Within r2SCAN, La2Ge3Si (Imm2) is found to have a unit cell volume of 282.6 Å³ and a number of formula units Z of 2.
MgZnO2 (P-4m2) was studied in PBEsol, where its cell volume (4 atoms) equals 47.39 Å³.
orthorhombic LiSb₃O₄Cl₂ (Amm2) was studied in r2SCAN, where its unit cell volume equals 330.8 Å³, its number of formula units Z equals 2 and its volume per atom equals 16.54 Å³.
Within r2SCAN+rVV10, In2Sn2Se5 (C2/m) is found to have a cell volume (Z = 2) of 518.0 Å³ and a volume per atom of 28.78 Å³.
hexagonal VSn₂ (P6₂22) was studied in PBEsol, where its volume of the conventional unit cell (Z = 3) equals 171.7 Å³.
Within revPBE, BeAl2O4 (Pnma) is found to have a unit cell volume (28 atoms) of 238.6 Å³.
triclinic Sc₄Hf₃O₁₂ (P-1) was studied in r2SCAN, where its cell volume V equals 441.2 Å³ and its number of formula units Z equals 2.
Within vdW-DF3-opt2, tetragonal Sc₅SbTe₄ (I4/m) is found to have a unit cell volume (20 atoms) of 499.0 Å³ and a volume per atom of 24.95 Å³.
I-copper tungsten selenide was studied in r2SCAN, where its unit cell volume (14 atoms) equals 347.3 Å³.
Within SevenNet-0+D3(BJ) (machine-learned potential), orthorhombic BaPdS₂ (Cmcm) is found to have a cell volume of 393.8 Å³, a number of atoms in the cell of 16 and a volume per atom of 24.62 Å³.
Within PBEsol, orthorhombic LuPtAl₂ (Cmcm) is found to have a conventional cell volume of 286.7 Å³ and a number of atoms in the cell of 16.
Within r2SCAN, SrP3 (C2/m) is found to have a cell volume (16 atoms) of 356.6 Å³.
Within r2SCAN, InScAl2O6 (Cm) is found to have a unit cell volume of 216.6 Å³ and a number of atoms in the cell of 20.
Within r2SCAN, tetragonal barium dicarbide (I4/mmm) is found to have a unit cell volume of 138.8 Å³ and a number of formula units Z of 2.
Within PBEsol, cubic Mg₁₃Cd₄Al₁₂ (I-43m) is found to have a volume of the conventional unit cell (Z = 2) of 1148 Å³ and a volume per atom of 19.80 Å³.
InAl2BAs4 (P3m1) was studied in PBEsol, where its unit-cell volume equals 174.0 Å³ and its number of atoms in the cell equals 8.
Within r2SCAN+U, KAlVF6 (Imma) is found to have a unit-cell volume (36 atoms) of 501.5 Å³.
Within r2SCAN, tetragonal CoNi₃ (P4/nmm) is found to have a unit cell volume of 84.53 Å³ and a number of atoms in the cell of 8.
Within r2SCAN, tetragonal Y₄RuRh₂ (I4/mmm) is found to have a unit-cell volume of 315.4 Å³ and a number of atoms in the cell of 14.
Within SevenNet-0 (machine-learned potential), Li4YTaO6 (C2) is found to have a volume of the conventional unit cell of 252.8 Å³ and a number of formula units Z of 2.
Within PBEsol, rhombohedral In₅Ga₂As₇ (R3m) is found to have a cell volume V (hexagonal axes) of 1118 Å³ and a number of atoms in the cell of 42.
Within HSE06, monoclinic BaPbAl₄O₈ (Pm) is found to have a volume of the unit cell (14 atoms) of 205.2 Å³.
Within r2SCAN+rVV10, monoclinic AgIBr₂ (C2/m) is found to have a volume of the unit cell (8 atoms) of 242.4 Å³.
Within PBEsol, at 300 K with vibrations, on the crystal relaxed again in that, cubic Laves phase lanthanum dialuminide is found to have a cell volume of 530.2 Å³, a number of atoms in the cell of 24 and a volume per atom of 22.09 Å³.